Calculated properties

At the r²SCAN+rVV10 level, Y4RhTeSe2 (P2/m, monoclinic) shows a volume of the unit cell (Z = 1) of 202.6 Å³.

At the PET-MAD-S 1.6 (machine-learned potential) level, Cd2MoWO8 (I-4, tetragonal) shows a unit cell volume of 297.6 Å³ and a number of formula units Z of 2.

At the r2SCAN level, Ca5P8 (C2/m, monoclinic) shows a unit cell volume of 586.0 Å³, a number of formula units Z of 2 and a volume per atom of 22.54 Å³.

At the PET-OMAD-S (machine-learned potential) level, Mo3Ir (Pm-3n, cubic) shows a cell volume V (Z = 2) of 120.4 Å³.

According to PBE, LaMn3Rh4O12 (Im-3) has a unit cell volume (40 atoms) of 434.0 Å³.

At the PBE level, SnSiC2 (P3m1, trigonal) shows a cell volume of 160.6 Å³ and a number of atoms in the cell of 12.

According to PBEsol, TiNb3Li4 (Im-3m) has a cell volume (16 atoms) of 237.2 Å³.

According to r²SCAN+D3(BJ), Ba2Ga2O5 (C2/m, monoclinic) has a conventional cell volume (18 atoms) of 267.3 Å³.

At the r²SCAN+D3(BJ)-ATM level, Zr2In2N (R-3m, rhombohedral) shows a unit cell volume (hexagonal axes, 15 atoms) of 286.8 Å³.

According to WC, K2PdH6 (Fm-3m) has a cell volume V of 525.7 Å³, a number of atoms in the cell of 36 and a volume per atom of 14.60 Å³.

At the PBE level, Pb5S2Se3 (R-3m, rhombohedral) shows a conventional cell volume (hexagonal axes) of 864.5 Å³ and a number of formula units Z of 3.

At the PBEsol level, CdMg3Te4 (Pm, monoclinic) shows a unit cell volume (8 atoms) of 268.6 Å³ and a volume per atom of 33.58 Å³.

According to MACE-MPA-0 (machine-learned potential), NaLiCo2O4 (P2/m, monoclinic) has a unit cell volume of 73.78 Å³, a number of formula units Z of 1 and a volume per atom of 9.222 Å³.

According to PBEsol, Sr3Nb4O9 (C2/m) has a cell volume (Z = 4) of 930.6 Å³ and a volume per atom of 14.54 Å³.

At the r2SCAN level, AgPt2Se4 (P2/m) shows a volume of the conventional unit cell of 312.8 Å³ and a number of atoms in the cell of 14.

According to r²SCAN+rVV10, HfMoS4 (C2/c, monoclinic) has a volume of the conventional unit cell of 481.8 Å³, a number of formula units Z of 4 and a volume per atom of 20.07 Å³.